Computed values

Hf2CSe in R-3m; rSCAN (remark: doubtful: it includes the strain energy of another functional's geometry); formation enthalpy: -1.27 eV/atom
NdTe2Se in Cmcm; r2SCAN+rVV10 (remark: 4f levels left out); calculated band gap including spin-orbit coupling: 0.00 eV
Y3Mg3Ir2Cu in P-62m; r²SCAN; real permittivity ε′ at 633 nm: -6.2; imaginary permittivity ε″ at 633 nm: 18
Pd8As2S in C2/m; r²SCAN; R at λ = 450 nm: 49 %; R at λ = 550 nm: 48 %; R at λ = 633 nm: 50 %; R at λ = 650 nm: 51 %